cubic Laves phase Fe2Yb / r2SCAN / energy above hull 166 meV/atom / cohesive energy 3.63 eV/atom / states at Fermi level 1.00 per eV per atom / unenhanced Sommerfeld coefficient 7.05 mJ/(mol K²) / density 9.48 g/cm³ / formation energy with spin-orbit coupling 0.128 eV/atom